Compound  Space group  Theory  Distance to the convex hull [meV/atom]  Cohesive energy [eV atom⁻¹]  Electronic DOS g(EF) [per eV per atom]  Bare Sommerfeld coefficient [mJ/(mol K²)]  ρ [g/cm³]  E_form (SOC) [eV atom⁻¹]
Ta4SnC2As  P-6m2  r²SCAN  80  7.17  0.38  7.12  13.06  -0.523